DFT results

DFT (r2SCAN) predicts that YAg2ScO4 (P-3m1) has an entropy of lattice vibrations at 50 K of 29.6 J/(mol K), an entropy of lattice vibrations at 100 K of 72.0 J/(mol K), an entropy of lattice vibrations at 200 K of 147.2 J/(mol K), an entropy of lattice vibrations at 298 K of 207.2 J/(mol K), an entropy of lattice vibrations at 600 K of 332.8 J/(mol K) and an entropy of lattice vibrations at 1000 K of 431.2 J/(mol K).
DFT (r2SCAN) gives La2MgNbO6 (P21/c, No. 14) a CV,m at 50 K of 33 J/(mol K), a CV,m at 100 K of 88 J/(mol K), a CV,m at 200 K of 166 J/(mol K), a CV,m at 298 K of 202 J/(mol K), a CV,m at 600 K of 236 J/(mol K) and a CV,m at 1000 K of 244 J/(mol K).
PBEsol+DMFT predicts that Ru5Pt4 (I4/mmm, No. 139) (+1% axial strain in the [110] direction) has a linear specific heat coefficient γ of 21.726 mJ/(mol K²).
DFT (r2SCAN) gives Ca2PdIn (P4/mmm, No. 123) an energy above the hull (EAH) of 69 meV per atom, a cohesion energy of 3.26 eV/atom, a N(EF) of 0.45 per eV per atom, a bare electronic specific heat coefficient γ of 4.20 mJ/(mol K²) and a mass density of 5.04 g/cm^3.
DFT (r2SCAN) gives Gd4Si3S12 (R3c, No. 161) a CV,m at 50 K of 110 J/(mol K), a CV,m at 100 K of 236 J/(mol K), a CV,m at 200 K of 363 J/(mol K), a CV,m at 298 K of 412 J/(mol K), a CV,m at 600 K of 456 J/(mol K) and a CV,m at 1000 K of 467 J/(mol K).
PBEsol+DMFT predicts that a (110)-cut slab of PdNi4 (approximately 8 Å thick, {210} in cubic notation, with platinum replacing the outermost nickel) has a linear specific heat coefficient γ of 81.10 mJ/(mol K²).
DFT (r2SCAN) gives CaYNi4In2 (Pmm2, No. 25) an energy above the hull (EAH) of 48 meV per atom, a cohesion energy of 4.08 eV/atom, a N(EF) of 0.70 per eV per atom, a bare electronic specific heat coefficient γ of 13.20 mJ/(mol K²) and a mass density of 6.94 g/cm^3.
DFT (r2SCAN) predicts that Mn2Os(CN)6 (P-31m, No. 162) has a CV,m at 50 K of 46 J/(mol K), a CV,m at 100 K of 116 J/(mol K), a CV,m at 200 K of 210 J/(mol K), a CV,m at 298 K of 258 J/(mol K), a CV,m at 600 K of 314 J/(mol K) and a CV,m at 1000 K of 342 J/(mol K).
DFT (r2SCAN) predicts that CrCoGe (P63/mmc, No. 194) has an energy above the hull (EAH) of 41 meV per atom, a cohesion energy of 4.11 eV/atom, a N(EF) of 0.73 per eV per atom, a bare electronic specific heat coefficient γ of 5.19 mJ/(mol K²) and a mass density of 8.14 g/cm^3.
DFT (r2SCAN) gives Ni2Pt9Zn (P4/mmm, No. 123) an energy above the hull (EAH) of 13 meV per atom, a cohesion energy of 5.34 eV/atom, a N(EF) of 1.06 per eV per atom, a bare electronic specific heat coefficient γ of 29.9 mJ/(mol K²), a mass density of 18.59 g/cm^3 and a SOC-corrected formation energy of -0.168 eV/atom.
DFT (r2SCAN) predicts that NbFe2B2 (I4/mmm, No. 139) has an energy above the hull (EAH) of 45 meV per atom, a cohesion energy of 6.07 eV/atom, a N(EF) of 0.39 per eV per atom, a bare electronic specific heat coefficient γ of 4.65 mJ/(mol K²) and a mass density of 7.47 g/cm^3.
PBEsol+DMFT predicts that HfTiVS6 (P3m1, No. 156) has a linear specific heat coefficient γ of 28.980 mJ/(mol K²).
DFT (r2SCAN) gives FeNiRuGe (F-43m, No. 216) an energy above the hull (EAH) of 102 meV per atom, a cohesion energy of 4.99 eV/atom, a N(EF) of 1.18 per eV per atom, a bare electronic specific heat coefficient γ of 11.12 mJ/(mol K²) and a mass density of 9.51 g/cm^3.
r2SCAN+rVV10 predicts that Ag2PdCl5 (Cmcm, No. 63) has an energy above the hull (EAH) of 23 meV per atom, a cohesion energy of 2.82 eV/atom, a N(EF) of 0.09 per eV per atom, a bare electronic specific heat coefficient γ of 1.68 mJ/(mol K²) and a mass density of 4.30 g/cm^3.
r2SCAN, quasi-harmonic to first order, at constant pressure, with the electrons' part, if any predicts that CrCoSi (Pnma, No. 62) has a heat capacity at constant pressure at room temperature (r2SCAN) of 64.5 J/(mol K).
r2SCAN+rVV10 gives Ba3TlBr (P21/m, No. 11) a CV,m at 50 K of 92.5 J/(mol K), a CV,m at 100 K of 115.0 J/(mol K), a CV,m at 200 K of 122.0 J/(mol K), a CV,m at 298 K of 123.5 J/(mol K), a CV,m at 600 K of 124.5 J/(mol K) and a CV,m at 1000 K of 124.5 J/(mol K).
DFT (r2SCAN) gives Nb4GaC2Sb (P-6m2, No. 187) an energy above the hull (EAH) of 53 meV per atom, a cohesion energy of 6.31 eV/atom, a N(EF) of 0.34 per eV per atom, a bare electronic specific heat coefficient γ of 6.32 mJ/(mol K²), a mass density of 8.02 g/cm^3 and a SOC-corrected formation energy of -0.520 eV/atom.
DFT (r2SCAN) gives Ca2SnN2 (Cmce, No. 64) an energy above the hull (EAH) of 0.0 meV per atom, a cohesion energy of 4.23 eV/atom, a N(EF) of 0.04 per eV per atom, a bare electronic specific heat coefficient γ of 0.50 mJ/(mol K²), a mass density of 4.40 g/cm^3 and a SOC-corrected formation energy of -0.823 eV/atom.
DFT (r2SCAN) predicts that Y2Fe2In (Cmmm, No. 65) has an energy above the hull (EAH) of 150 meV per atom, a cohesion energy of 4.15 eV/atom, a N(EF) of 0.65 per eV per atom, a bare electronic specific heat coefficient γ of 7.65 mJ/(mol K²) and a mass density of 6.21 g/cm^3.
DFT (r2SCAN) predicts that Sr2CoScAsO3 (P4/nmm, No. 129) has an energy above the hull (EAH) of 0.0 meV per atom, a cohesion energy of 5.52 eV/atom, a N(EF) of 0.13 per eV per atom, a bare electronic specific heat coefficient γ of 2.40 mJ/(mol K²) and a mass density of 5.27 g/cm^3.
PBEsol+DMFT predicts that Sr2IrRuFe2Ge4 (C222, No. 21) has a linear specific heat coefficient γ of 47.76 mJ/(mol K²).
DFT (r2SCAN) gives La3Pd4Ge4 (Immm, No. 71) an entropy of lattice vibrations at 50 K of 70 J/(mol K), an entropy of lattice vibrations at 100 K of 189 J/(mol K), an entropy of lattice vibrations at 200 K of 353 J/(mol K), an entropy of lattice vibrations at 298 K of 458 J/(mol K), an entropy of lattice vibrations at 600 K of 646 J/(mol K) and an entropy of lattice vibrations at 1000 K of 785 J/(mol K).
DFT (r2SCAN) predicts that Zr6RhSe2 (P-62m, No. 189) has an energy above the hull (EAH) of 43 meV per atom, a cohesion energy of 5.83 eV/atom, a N(EF) of 0.55 per eV per atom, a bare electronic specific heat coefficient γ of 11.61 mJ/(mol K²) and a mass density of 7.47 g/cm^3.
DFT (r2SCAN) gives CoCr2Se3S (Cm, No. 8) a CV,m at 50 K of 39.2 J/(mol K), a CV,m at 100 K of 100.1 J/(mol K), a CV,m at 200 K of 147.7 J/(mol K), a CV,m at 298 K of 161.7 J/(mol K), a CV,m at 600 K of 171.5 J/(mol K) and a CV,m at 1000 K of 173.6 J/(mol K).
DFT (r2SCAN) predicts that Sr2Ir4Sn3Bi (P-4m2, No. 115) has an energy above the hull (EAH) of 95 meV per atom, a cohesion energy of 4.85 eV/atom, a N(EF) of 0.49 per eV per atom, a bare electronic specific heat coefficient γ of 11.6 mJ/(mol K²), a mass density of 11.03 g/cm^3 and a SOC-corrected formation energy of -0.402 eV/atom.
r2SCAN, harmonic, at constant volume predicts that BiGaO3 (Pmc21, No. 26) has a CV(298 K) from r2SCAN harmonic phonons of 99.5 J/(mol K).
DFT (r2SCAN) predicts that Pd3Bi2 (Ibam, No. 72) has an energy above the hull (EAH) of 17 meV per atom, a cohesion energy of 3.63 eV/atom, a N(EF) of 0.35 per eV per atom, a bare electronic specific heat coefficient γ of 4.20 mJ/(mol K²), a mass density of 11.87 g/cm^3 and a SOC-corrected formation energy of -0.206 eV/atom.
PBEsol+DMFT predicts that TiMo3CN3 (P3m1, No. 156) has a linear specific heat coefficient γ of 9.856 mJ/(mol K²).
As measured, FeS2 (Pnnm) has a heat capacity of 62 J/(mol K) (marcasite) and a standard entropy of 53.9 J/(mol K) (marcasite, 298 K). As measured, FeS2 (Pa-3) has a Grüneisen parameter of 1.47 (298 K, from measured expansion, compressibility, heat capacity). As measured, FeS2 (cubic, Pa-3) has a linear thermal expansion coefficient of 8.78 10⁻⁶/K (298 K, X-ray camera). PET-OMAD-S (machine-learned potential) gives marcasite FeS2 (Pnnm, No. 58) a lowest q = 0 optical phonon frequency ν_opt (minus sign if imaginary) of 199.2 cm⁻¹, a directionally averaged linear coefficient of thermal expansion (CTE) at room temperature of 7.475 ×10⁻⁶ K⁻¹, a mean Gruneisen parameter ⟨γ⟩ (300 K) of 1.397, a Cp at room temperature of 61.80 J/(mol K) and an absolute entropy at 298.15 K of 52.86 J/(mol K).
DFT (r2SCAN) gives Ca3Pt7Au2 (R-3m, No. 166) an energy above the hull (EAH) of 0.0 meV per atom, a cohesion energy of 5.20 eV/atom, a N(EF) of 0.62 per eV per atom, a bare electronic specific heat coefficient γ of 17.5 mJ/(mol K²), a mass density of 13.81 g/cm^3 and a SOC-corrected formation energy of -0.779 eV/atom.
DFT (r2SCAN) predicts that CsCl-type MgRh (Pm-3m) has a CV,m at 50 K of 11.4 J/(mol K), a CV,m at 100 K of 26.6 J/(mol K), a CV,m at 200 K of 40.8 J/(mol K), a CV,m at 298 K of 45.4 J/(mol K), a CV,m at 600 K of 48.6 J/(mol K) and a CV,m at 1000 K of 49.4 J/(mol K).
DFT (r2SCAN) predicts that non-crystalline Fe0.68Zr0.16Si0.16 (remark: a learned potential made the glass) has a phonon entropy at room temperature of 3.57 k_B per atom and a vibrational zero-point energy of 37.8 meV per atom.